Simulation summary

| formula | space group | theory | result |
|---|---|---|---|
| CaPd₂Bi₃ | #26 | r2SCAN+rVV10 | EFG V_zz (Ca) 0.72 ×10²¹ V/m²; η of the EFG at Ca 0.03; Ca NQCC (absolute value) 0.707 MHz; max. NQR freq. (Ca) 0.151 MHz |
| Cs₂LiPbBr₅ | #36 | r2SCAN+rVV10 | EFG V_zz (Li) 0.108 ×10²¹ V/m²; η of the EFG at Li 0.41; Li NQCC (absolute value) 0.105 MHz; max. NQR freq. (Li) 0.054 MHz; EFG V_zz (Pb) -13.1 ×10²¹ V/m²; η of the EFG at Pb 0.60 |
| Ag₂TaV₂Se₆ | #12 | r²SCAN | EFG V_zz (V) -3.84 ×10²¹ V/m²; η of the EFG at V 0.76; V NQCC (absolute value) 4.83 MHz; max. NQR freq. (V) 0.971 MHz |
| BaCa₂Ag | #71 | r²SCAN | EFG V_zz (Ba) -5.94 ×10²¹ V/m²; η of the EFG at Ba 0.87; Ba NQCC (absolute value) 33.9 MHz; max. NQR freq. (Ba) 19.0 MHz; EFG V_zz (Ca) 1.51 ×10²¹ V/m²; η of the EFG at Ca 0.35 |
| TiWRh₆ | #123 | r²SCAN | EFG V_zz (Ti) -0.23 ×10²¹ V/m²; η of the EFG at Ti 0.00; Ti NQCC (absolute value) 1.38 MHz; max. NQR freq. (Ti) 0.296 MHz; EFG V_zz (W) 1.26 ×10²¹ V/m²; η of the EFG at W 0.00 |
| CsLaHgS₃ | #63 | r2SCAN+rVV10 | EFG V_zz (Cs) 4.08 ×10²¹ V/m²; η of the EFG at Cs 0.04; Cs NQCC (absolute value) 0.338 MHz; max. NQR freq. (Cs) 0.072 MHz; EFG V_zz (La) -4.29 ×10²¹ V/m²; η of the EFG at La 0.74 |
| CrPd₆Cu₂ | #12 | r²SCAN | EFG V_zz (Cr) -2.02 ×10²¹ V/m²; η of the EFG at Cr 0.84; Cr NQCC (absolute value) 7.34 MHz; max. NQR freq. (Cr) 4.08 MHz; EFG V_zz (Cu) -0.94 ×10²¹ V/m²; η of the EFG at Cu 0.29 |
| V3Ni12Al | P-6m2 | r²SCAN | EFG V_zz (Al) 0.61 ×10²¹ V/m²; η of the EFG at Al 0.00; Al NQCC (absolute value) 2.17 MHz; max. NQR freq. (Al) 0.652 MHz |
| ScRh₂Ge | #123 | r²SCAN | EFG V_zz (Ge) 3.41 ×10²¹ V/m²; η of the EFG at Ge 0.00; Ge NQCC (absolute value) 16.2 MHz; max. NQR freq. (Ge) 2.70 MHz |
| Bi₂MgSnO₆ | #14 | r²SCAN | EFG V_zz (Bi) -13.1 ×10²¹ V/m²; η of the EFG at Bi 0.53; Bi NQCC (absolute value) 134 MHz; max. NQR freq. (Bi) 21.8 MHz; EFG V_zz (Mg) 0.40 ×10²¹ V/m²; η of the EFG at Mg 0.89 |
| FrTl₃Br₈ | #164 | r2SCAN+rVV10 | EFG V_zz (Fr) -17.7 ×10²¹ V/m²; η of the EFG at Fr 0.00 |
| BaW₄O₁₂ | #229 | r2SCAN+U | EFG V_zz (Ba) 0.00 ×10²¹ V/m²; EFG V_zz (W) -4.95 ×10²¹ V/m²; η of the EFG at W 0.00; EFG V_zz (O) 3.78 ×10²¹ V/m²; η of the EFG at O 0.32; O NQCC (absolute value) 2.34 MHz |
| La₃Nb₂P₂N₄ | #139 | r²SCAN | EFG V_zz (N) 2.95 ×10²¹ V/m²; η of the EFG at N 0.33; N NQCC (absolute value) 1.46 MHz; max. NQR freq. (N) 1.21 MHz |
| Y₂Zr₃Rh₄ | #14 | r²SCAN | EFG V_zz (Y) 4.03 ×10²¹ V/m²; η of the EFG at Y 0.19 |
| Er₂CuB₄O₁₀ | #14 | r2SCAN+U | EFG V_zz (Cu) -17.5 ×10²¹ V/m²; η of the EFG at Cu 0.48; Cu NQCC (absolute value) 93.3 MHz; max. NQR freq. (Cu) 48.4 MHz |
| AgSn₂ | #139 | r²SCAN | EFG V_zz (Ag) 0.34 ×10²¹ V/m²; η of the EFG at Ag 0.00; EFG V_zz (Sn) 1.66 ×10²¹ V/m²; η of the EFG at Sn 0.00 |
| Ti₂N₂BrCl | #25 | r2SCAN+rVV10 | EFG V_zz (Br) -13.0 ×10²¹ V/m²; η of the EFG at Br 0.05; Br NQCC (absolute value) 97.4 MHz; max. NQR freq. (Br) 48.7 MHz; EFG V_zz (Cl) -5.82 ×10²¹ V/m²; η of the EFG at Cl 0.48 |
| NaLiPtF₆ | #163 | r²SCAN | EFG V_zz (Na) 0.47 ×10²¹ V/m²; η of the EFG at Na 0.00; Na NQCC (absolute value) 1.19 MHz; max. NQR freq. (Na) 0.597 MHz; EFG V_zz (Li) 0.037 ×10²¹ V/m²; η of the EFG at Li 0.00 |
| C6H8AgBrN2 | P21/c | r2SCAN+rVV10 | EFG V_zz (Ag) -12.2 ×10²¹ V/m²; η of the EFG at Ag 0.76; EFG V_zz (Br) 13.9 ×10²¹ V/m²; η of the EFG at Br 0.30; Br NQCC (absolute value) 104 MHz; max. NQR freq. (Br) 52.8 MHz |
| La6AsSe5 | C2/m | r2SCAN+rVV10 | EFG V_zz (As) 0.16 ×10²¹ V/m²; η of the EFG at As 0.57; As NQCC (absolute value) 1.18 MHz; max. NQR freq. (As) 0.624 MHz |
| AcPd₃Au₂ | #191 | r²SCAN | EFG V_zz (Ac) 24.7 ×10²¹ V/m²; η of the EFG at Ac 0.00; EFG V_zz (Pd) -9.68 ×10²¹ V/m²; η of the EFG at Pd 0.69; Pd NQCC (absolute value) 155 MHz; max. NQR freq. (Pd) 43.0 MHz |
| AcZn₂AlSi | #44 | r²SCAN | EFG V_zz (Ac) 11.9 ×10²¹ V/m²; η of the EFG at Ac 0.00; EFG V_zz (Al) -2.04 ×10²¹ V/m²; η of the EFG at Al 0.86; Al NQCC (absolute value) 7.24 MHz; max. NQR freq. (Al) 1.96 MHz |
| ZnMnP2O7 | P-1 | r2SCAN+U | EFG V_zz (Zn) -6.39 ×10²¹ V/m²; η of the EFG at Zn 0.29; Zn NQCC (absolute value) 18.8 MHz; max. NQR freq. (Zn) 5.56 MHz; EFG V_zz (Mn) 8.34 ×10²¹ V/m²; η of the EFG at Mn 0.86 |
| Y₂ScMgN | #123 | r²SCAN | EFG V_zz (Mg) 0.58 ×10²¹ V/m²; η of the EFG at Mg 0.00; Mg NQCC (absolute value) 2.81 MHz; max. NQR freq. (Mg) 0.842 MHz; EFG V_zz (N) -1.49 ×10²¹ V/m²; η of the EFG at N 0.00 |
| Lu2Co2O7 | I41/a | r2SCAN+U | EFG V_zz (Lu) -30.3 ×10²¹ V/m²; η of the EFG at Lu 0.13; Lu NQCC (absolute value) 2553 MHz; max. NQR freq. (Lu) 546 MHz; EFG V_zz (Co) 13.0 ×10²¹ V/m²; η of the EFG at Co 0.88 |
| Pd5Zn2P | Pbam | r²SCAN | EFG V_zz (Zn) 3.39 ×10²¹ V/m²; η of the EFG at Zn 0.26; Zn NQCC (absolute value) 9.99 MHz; max. NQR freq. (Zn) 2.96 MHz; EFG V_zz (P) 4.26 ×10²¹ V/m²; η of the EFG at P 0.42 |
| Co4RhPd | F-43m | r²SCAN | EFG V_zz (Co) -5.75 ×10²¹ V/m²; η of the EFG at Co 0.00; Co NQCC (absolute value) 58.4 MHz; max. NQR freq. (Co) 12.5 MHz; EFG V_zz (Rh) 0.00 ×10²¹ V/m²; EFG V_zz (Pd) 0.00 ×10²¹ V/m² |
| Y₂Mn₂Cu₁₅ | #166 | r²SCAN | EFG V_zz (Y) 0.90 ×10²¹ V/m²; η of the EFG at Y 0.00; EFG V_zz (Mn) 3.79 ×10²¹ V/m²; η of the EFG at Mn 0.00; Mn NQCC (absolute value) 30.3 MHz; max. NQR freq. (Mn) 9.08 MHz |
| La₂Au₆Sn | #164 | r²SCAN | EFG V_zz (La) -6.34 ×10²¹ V/m²; η of the EFG at La 0.00; La NQCC (absolute value) 31.6 MHz; max. NQR freq. (La) 6.77 MHz; EFG V_zz (Sn) 9.17 ×10²¹ V/m²; η of the EFG at Sn 0.00 |
| Y₂GaAl₂ | #12 | r²SCAN | EFG V_zz (Ga) 3.12 ×10²¹ V/m²; η of the EFG at Ga 0.18; Ga NQCC (absolute value) 12.9 MHz; max. NQR freq. (Ga) 6.48 MHz |
| SrRh₂F₁₁ | #140 | r²SCAN | EFG V_zz (Sr) 3.04 ×10²¹ V/m²; η of the EFG at Sr 0.30; Sr NQCC (absolute value) 22.5 MHz; max. NQR freq. (Sr) 3.72 MHz; EFG V_zz (Rh) 20.2 ×10²¹ V/m²; η of the EFG at Rh 0.35 |
| Sr₃Cu₂Fe₂O₅Se₂ | #139 | r²SCAN | EFG V_zz (Se) 6.77 ×10²¹ V/m²; η of the EFG at Se 0.00 |